formula & case & functional & adsorption energy of whole O2 in RPBE [eV] \\
\hline
L1₁-ordered PtCu & (01-12) facet & RPBE & -0.47 \\